## Ti3MnPt2Si3 (space group Amm2)
r2SCAN results
largest site-resolved magnetic moment: 2.65 μ_B
μ0M: 0.13 T
magnitude of the spin polarization at the Fermi level: 17 %
lowest energy among non-FM spin configurations, referenced to FM: 11 meV per magnetic atom

## V₂(PO₄)N (space group Fdd2)
r2SCAN+rVV10 results
largest site-resolved magnetic moment: 1.42 μ_B
μ0M: 0.00 T
lowest energy among non-FM spin configurations, referenced to FM: -50.7 meV per magnetic atom

## LiNi4O4F (space group P4/nmm)
r2SCAN+U results
largest site-resolved magnetic moment: 1.67 μ_B
μ0M: 0.00 T
lowest energy among non-FM spin configurations, referenced to FM: -103 meV per magnetic atom

## Mn₂OI₂ (space group I4/mmm)
HSE06 results
largest site-resolved magnetic moment: 4.07 μ_B
μ0M: 0.00 T
lowest energy among non-FM spin configurations, referenced to FM: -124 meV per magnetic atom

## RhWO₄ (space group Cmmm)
r2SCAN+U results
largest site-resolved magnetic moment: 0.44 μ_B
μ0M: 0.00 T

## MgMn₄Se₅ (space group Cmcm)
r2SCAN+rVV10 results
largest site-resolved magnetic moment: 4.36 μ_B
μ0M: 0.00 T
lowest energy among non-FM spin configurations, referenced to FM: -131 meV per magnetic atom

## MnCo₄P (space group P4/nmm)
r2SCAN results
largest site-resolved magnetic moment: 3.28 μ_B
μ0M: 1.74 T
magnitude of the spin polarization at the Fermi level: 32 %
lowest energy among non-FM spin configurations, referenced to FM: 90 meV per magnetic atom

## Lu₄FeC₃ (space group Pm-3m)
r2SCAN results
largest site-resolved magnetic moment: 2.13 μ_B
μ0M: 0.26 T
magnitude of the spin polarization at the Fermi level: 37 %
lowest energy among non-FM spin configurations, referenced to FM: 167 meV per magnetic atom